Computed values

iron tetrapolyvanadate (Fe2V4O13) in P21/c | r2SCAN+U | cell volume 1123 Å³ | number of formula units Z 4 | volume per atom 14.78 Å³
chromium(III) oxide chloride (CrOCl) in Pmmn | r2SCAN+rVV10 | cell volume (Z = 2) 94.38 Å³